According to DFT-r2SCAN, open-framework silicon (Si24) (Cmcm) (300 K) has a phonon thermal conductivity in the a direction inside one 100 nm grain of 33 W m-1 K-1, a lattice thermal conductivity along the b axis within a single 100 nm grain of 12 W m-1 K-1 and a lattice thermal conductivity along the c axis within a single 100 nm grain of 18 W m-1 K-1.
At the DFT-r2SCAN level, monoclinic LiGaW2O8 (P2/c) (300 K) shows a phonon thermal conductivity in the a direction inside one 100 nm grain of 1.4 W m-1 K-1, a lattice thermal conductivity along the b axis within a single 100 nm grain of 2.3 W m-1 K-1 and a lattice thermal conductivity along the c axis within a single 100 nm grain of 4.5 W m-1 K-1.
At the DFT-r2SCAN level, CuPtTeO6 (C2/c) (at 300 K) shows a phonon thermal conductivity in the a direction inside one 100 nm grain of 8.0 W m-1 K-1, a lattice thermal conductivity along the b axis within a single 100 nm grain of 8.6 W m-1 K-1 and a lattice thermal conductivity along the c axis within a single 100 nm grain of 3.5 W m-1 K-1.
At the r²SCAN+rVV10 level, monoclinic scandium(III) telluride (Sc2Te3) (P21/m) (300 K) shows a phonon thermal conductivity in the a direction inside one 100 nm grain of 1.5 W m-1 K-1, a lattice thermal conductivity along the b axis within a single 100 nm grain of 3.3 W m-1 K-1 and a lattice thermal conductivity along the c axis within a single 100 nm grain of 1.4 W m-1 K-1.
At the r²SCAN+U level, triclinic Ca3MgFe2(CO3)6 (P-1) (300 K) shows a phonon thermal conductivity in the a direction inside one 100 nm grain of 3.6 W m-1 K-1, a lattice thermal conductivity along the b axis within a single 100 nm grain of 3.5 W m-1 K-1 and a lattice thermal conductivity along the c axis within a single 100 nm grain of 2.6 W m-1 K-1.
At the DFT-r2SCAN level, triclinic Gd2MoO3(SeO3)3 (P-1) (600 K) shows a phonon thermal conductivity in the a direction inside one 100 nm grain of 1.7 W m-1 K-1, a lattice thermal conductivity along the b axis within a single 100 nm grain of 1.6 W m-1 K-1 and a lattice thermal conductivity along the c axis within a single 100 nm grain of 1.3 W m-1 K-1.
At the DFT-r2SCAN level, tetragonal Hf2Pd2GaSb (I-42d) (300 K) shows a phonon thermal conductivity in the a direction inside one 100 nm grain of 5.3 W m-1 K-1, a lattice thermal conductivity along the b axis within a single 100 nm grain of 5.3 W m-1 K-1 and a lattice thermal conductivity along the c axis within a single 100 nm grain of 4.7 W m-1 K-1.
At the r²SCAN+rVV10 level, monoclinic CsHgAsS3 (P21/c) (300 K) shows a phonon thermal conductivity in the a direction inside one 100 nm grain of 0.32 W m-1 K-1, a lattice thermal conductivity along the b axis within a single 100 nm grain of 0.47 W m-1 K-1 and a lattice thermal conductivity along the c axis within a single 100 nm grain of 0.41 W m-1 K-1.
According to r²SCAN+rVV10, tetragonal ordered AgIn0.5Al0.5Te2 (I-4) (300 K) has a phonon thermal conductivity in the a direction inside one 100 nm grain of 0.86 W m-1 K-1, a lattice thermal conductivity along the b axis within a single 100 nm grain of 0.86 W m-1 K-1 and a lattice thermal conductivity along the c axis within a single 100 nm grain of 0.74 W m-1 K-1.
According to DFT-r2SCAN, Ca2CuO2Cl2 (I4/mmm) (at 300 K) has a phonon thermal conductivity in the a direction inside one 100 nm grain of 3.0 W m-1 K-1, a lattice thermal conductivity along the b axis within a single 100 nm grain of 3.0 W m-1 K-1 and a lattice thermal conductivity along the c axis within a single 100 nm grain of 0.93 W m-1 K-1.
At the r²SCAN+U level, rhombohedral manganese orthotellurate (Mn3TeO6) (R-3) (600 K) shows a phonon thermal conductivity in the a direction inside one 100 nm grain of 1.9 W m-1 K-1, a lattice thermal conductivity along the b axis within a single 100 nm grain of 1.9 W m-1 K-1 and a lattice thermal conductivity along the c axis within a single 100 nm grain of 1.8 W m-1 K-1.
At the DFT-r2SCAN level, CuIrSiS4 (Imma) (at 300 K) shows a phonon thermal conductivity in the a direction inside one 100 nm grain of 7.2 W m-1 K-1, a lattice thermal conductivity along the b axis within a single 100 nm grain of 7.7 W m-1 K-1 and a lattice thermal conductivity along the c axis within a single 100 nm grain of 5.9 W m-1 K-1.
At the r²SCAN+rVV10 level, orthorhombic CsHoCoSe3 (Cmcm) (300 K) shows a phonon thermal conductivity in the a direction inside one 100 nm grain of 2.3 W m-1 K-1, a lattice thermal conductivity along the b axis within a single 100 nm grain of 0.53 W m-1 K-1 and a lattice thermal conductivity along the c axis within a single 100 nm grain of 1.1 W m-1 K-1.
At the DFT-r2SCAN level, trigonal Ga4Al2O9 (P-3c1) (300 K) shows a phonon thermal conductivity in the a direction inside one 100 nm grain of 6.8 W m-1 K-1, a lattice thermal conductivity along the b axis within a single 100 nm grain of 6.8 W m-1 K-1 and a lattice thermal conductivity along the c axis within a single 100 nm grain of 7.2 W m-1 K-1.
According to DFT-r2SCAN, tetragonal HfZrON2 (I4mm) (600 K) has a phonon thermal conductivity in the a direction inside one 100 nm grain of 6.9 W m-1 K-1, a lattice thermal conductivity along the b axis within a single 100 nm grain of 6.9 W m-1 K-1 and a lattice thermal conductivity along the c axis within a single 100 nm grain of 4.5 W m-1 K-1.
According to r²SCAN+U, tetragonal Ba2CaCr2O6 (I4/mmm) (600 K) has a phonon thermal conductivity in the a direction inside one 100 nm grain of 3.2 W m-1 K-1, a lattice thermal conductivity along the b axis within a single 100 nm grain of 3.2 W m-1 K-1 and a lattice thermal conductivity along the c axis within a single 100 nm grain of 1.3 W m-1 K-1.
At the DFT-r2SCAN level, orthorhombic NiAlS2 (I212121) (600 K) shows a phonon thermal conductivity in the a direction inside one 100 nm grain of 1.4 W m-1 K-1, a lattice thermal conductivity along the b axis within a single 100 nm grain of 1.3 W m-1 K-1 and a lattice thermal conductivity along the c axis within a single 100 nm grain of 1.3 W m-1 K-1.
According to DFT-r2SCAN, monoclinic strontium sulfate (SrSO4) (P21/c) (600 K) has a lattice thermal conductivity along the c axis within a single 100 nm grain of 1.1 W m-1 K-1.
According to DFT-r2SCAN, tetragonal La2RhCuAs2O2 (P-4m2) (300 K) (remark: metallic, and in good metals electrons carry most of the heat; the lattice part leaves out scattering by electrons, so may be too high) has a phonon thermal conductivity in the a direction inside one 100 nm grain of 2.8 W m-1 K-1, a lattice thermal conductivity along the b axis within a single 100 nm grain of 2.8 W m-1 K-1 and a lattice thermal conductivity along the c axis within a single 100 nm grain of 0.45 W m-1 K-1.
According to r²SCAN+rVV10, C3H4LiN7O (P-1) (at 300 K) has a lattice thermal conductivity along the b axis within a single 100 nm grain of 1.6 W m-1 K-1.
At the r²SCAN+rVV10 level, orthorhombic Sr3AlP3 (Pnma) (300 K) shows a phonon thermal conductivity in the a direction inside one 100 nm grain of 1.1 W m-1 K-1, a lattice thermal conductivity along the b axis within a single 100 nm grain of 3.2 W m-1 K-1 and a lattice thermal conductivity along the c axis within a single 100 nm grain of 1.3 W m-1 K-1.
At the DFT-r2SCAN level, monoclinic sodium antimony disulfide (300 K) shows a phonon thermal conductivity in the a direction inside one 100 nm grain of 1.3 W m-1 K-1, a lattice thermal conductivity along the b axis within a single 100 nm grain of 0.90 W m-1 K-1 and a lattice thermal conductivity along the c axis within a single 100 nm grain of 1.5 W m-1 K-1.
According to DFT-r2SCAN, monoclinic BaIn2(P2O7)2 (C2/c) (600 K) has a phonon thermal conductivity in the a direction inside one 100 nm grain of 1.1 W m-1 K-1, a lattice thermal conductivity along the b axis within a single 100 nm grain of 0.70 W m-1 K-1 and a lattice thermal conductivity along the c axis within a single 100 nm grain of 0.99 W m-1 K-1.
According to r²SCAN+U, monoclinic BaCr(PO4)2 (C2/m) (300 K) has a phonon thermal conductivity in the a direction inside one 100 nm grain of 2.4 W m-1 K-1, a lattice thermal conductivity along the b axis within a single 100 nm grain of 4.0 W m-1 K-1 and a lattice thermal conductivity along the c axis within a single 100 nm grain of 1.5 W m-1 K-1.
According to DFT-r2SCAN, rhombohedral zinc hexafluorozirconate (ZnZrF6) (R-3) (300 K) has a phonon thermal conductivity in the a direction inside one 100 nm grain of 2.3 W m-1 K-1, a lattice thermal conductivity along the b axis within a single 100 nm grain of 2.3 W m-1 K-1 and a lattice thermal conductivity along the c axis within a single 100 nm grain of 2.9 W m-1 K-1.
According to r²SCAN+U, NiVO3 (P-1) (at 600 K) has a phonon thermal conductivity in the a direction inside one 100 nm grain of 4.7 W m-1 K-1, a lattice thermal conductivity along the b axis within a single 100 nm grain of 4.4 W m-1 K-1 and a lattice thermal conductivity along the c axis within a single 100 nm grain of 4.3 W m-1 K-1.
At the DFT-r2SCAN level, orthorhombic Eu3GaO6 (Cmc21) (600 K) shows a phonon thermal conductivity in the a direction inside one 100 nm grain of 2.0 W m-1 K-1, a lattice thermal conductivity along the b axis within a single 100 nm grain of 1.8 W m-1 K-1 and a lattice thermal conductivity along the c axis within a single 100 nm grain of 2.5 W m-1 K-1.
At the r²SCAN+rVV10 level, monoclinic LaAlTe3 (C2/m) (600 K) shows a phonon thermal conductivity in the a direction inside one 100 nm grain of 0.61 W m-1 K-1, a lattice thermal conductivity along the b axis within a single 100 nm grain of 0.74 W m-1 K-1 and a lattice thermal conductivity along the c axis within a single 100 nm grain of 0.72 W m-1 K-1.
At the r²SCAN+rVV10 level, monoclinic lanthanum(III) selenide (La2Se3) (P21/m) (300 K) shows a phonon thermal conductivity in the a direction inside one 100 nm grain of 1.6 W m-1 K-1, a lattice thermal conductivity along the b axis within a single 100 nm grain of 2.3 W m-1 K-1 and a lattice thermal conductivity along the c axis within a single 100 nm grain of 1.3 W m-1 K-1.
At the r²SCAN+rVV10 level, alpha-magnesium antimonide (300 K) shows a phonon thermal conductivity in the a direction inside one 100 nm grain of 1.3 W m-1 K-1, a lattice thermal conductivity along the b axis within a single 100 nm grain of 1.3 W m-1 K-1 and a lattice thermal conductivity along the c axis within a single 100 nm grain of 1.2 W m-1 K-1.
At the DFT-r2SCAN level, Sr2(SeO4)F2 (C2/c) (at 600 K) shows a phonon thermal conductivity in the a direction inside one 100 nm grain of 1.1 W m-1 K-1, a lattice thermal conductivity along the b axis within a single 100 nm grain of 1.1 W m-1 K-1 and a lattice thermal conductivity along the c axis within a single 100 nm grain of 1.3 W m-1 K-1.
At the r²SCAN+rVV10 level, fibrous red phosphorus (P) (300 K) shows a phonon thermal conductivity in the a direction inside one 100 nm grain of 2.8 W m-1 K-1, a lattice thermal conductivity along the b axis within a single 100 nm grain of 7.9 W m-1 K-1 and a lattice thermal conductivity along the c axis within a single 100 nm grain of 2.4 W m-1 K-1.